Computed values

Compound; Space group; Method; Remark; Result
CaGeTe2; P4/mmm, no. 123; PET-OMAD-S (machine-learned potential); -; "volume of the unit cell 114.4 Å³; number of formula units Z 1; volume per atom 28.60 Å³"
FeB-type YNi; Pnma; vdW-DF3-opt2; -; "cell volume V 156.9 Å³; number of atoms in the cell 8; volume per atom 19.61 Å³"
rhombohedral KAsF6; R-3; HSE06; -; unit cell volume (hexagonal axes, Z = 3) 362.6 Å³
K3VO4; I-42m, no. 121; r2SCAN; -; unit cell volume (Z = 2) 296.0 Å³
Fe4Pt2Pd2GaSi2Ge; I4mm, no. 107; SevenNet-0 (machine-learned potential); -; "unit-cell volume (Z = 2) 317.5 Å³; volume per atom 13.23 Å³"
CoICl; P3m1; r2SCAN+U+rVV10; -; "cell volume V 77.97 Å³; number of atoms in the cell 3; volume per atom 25.99 Å³"
LaCu2GaGe; I4mm; r2SCAN; -; "volume of the unit cell 182.2 Å³; number of formula units Z 2; volume per atom 18.22 Å³"
Cu5AuGe5BO18; P1, no. 1; r2SCAN+U; -; "volume of the unit cell (30 atoms) 491.7 Å³; volume per atom 16.39 Å³"
Sc2HfO4I2; P-3m1; r2SCAN+D4; -; "unit cell volume 154.2 Å³; number of atoms in the cell 9"
Co2NiAgAl4; Pmm2, no. 25; r2SCAN; doubtful; "unit-cell volume 101.7 Å³; number of atoms in the cell 8; volume per atom 12.72 Å³"
NbW2VSi5; Cm; r2SCAN; -; unit cell volume (18 atoms) 251.4 Å³
wurtzite BeS; -; rVV10; -; conventional cell volume (4 atoms) 58.58 Å³
ordered CsAgSe0.5Te0.5; P-6m2, no. 187; PBEsol; -; conventional cell volume (6 atoms) 201.8 Å³
Y3As2Bi; P-3m1, no. 164; HISS; -; cell volume (Z = 1) 159.9 Å³
ScRh2CuB; P4/mmm, no. 123; LDA; -; "volume of the conventional unit cell 64.61 Å³; number of formula units Z 1; volume per atom 12.92 Å³"
Nb2VAu2; I4/mmm, no. 139; PBEsol; -; cell volume V (10 atoms) 163.9 Å³
AuCu3-type YIn3; -; PW91; -; "unit cell volume 100.8 Å³; number of formula units Z 1"
CaPo; P63/mmc; HSE06; -; "conventional cell volume 172.1 Å³; number of atoms in the cell 4"
CaMnGe; P4/nmm; r2SCAN; -; "volume of the unit cell 128.2 Å³; number of formula units Z 2"
V3Se2; I4/mmm, no. 139; LDA; -; unit cell volume (Z = 2) 157.0 Å³
ordered ZnS0.6Te0.4; C2, no. 5; SOGGA11; -; unit cell volume (20 atoms) 468.9 Å³
Ti3Co2Ga; P4/mmm, no. 123; MACE-MPA-0 (machine-learned potential); -; unit cell volume (6 atoms) 84.36 Å³
LaAl4; I4/mmm; PBE; -; volume of the unit cell (Z = 2) 213.0 Å³
GeZnSSe; Pmm2, no. 25; PET-MAD-S 1.6 (machine-learned potential); -; unit cell volume (4 atoms) 84.07 Å³
Si3C; R3m, no. 160; GFN1-xTB (tight binding); -; "volume of the conventional unit cell (hexagonal axes) 195.3 Å³; number of formula units Z 3"
NaNiCo2O6; C2/m; r2SCAN; -; "volume of the unit cell 224.2 Å³; number of atoms in the cell 20"
Ag2PdSn; P2_1/m, no. 11; PET-OMAD-S (machine-learned potential); -; "cell volume 137.5 Å³; number of atoms in the cell 8"
Li3La3Bi4; I-43d; r2SCAN; -; "cell volume V (40 atoms) 1080 Å³; volume per atom 26.99 Å³"
Sr2CaMoO6; I4/m, no. 87; PET-OMAD-S (machine-learned potential); -; "volume of the unit cell (Z = 2) 271.0 Å³; volume per atom 13.55 Å³"
InAl5P5Sb; Cm, no. 8; PBEsol; -; unit-cell volume (24 atoms) 540.7 Å³
Al4PAs2Sb; Pmm2, no. 25; PBEsol; -; "volume of the unit cell 189.6 Å³; number of formula units Z 1"
CsCaLaI6; P312, no. 149; LDA; doubtful: it relaxed to a cell whose proportions differ from the given one's by over 8%; "unit-cell volume 424.8 Å³; number of formula units Z 1; volume per atom 47.20 Å³"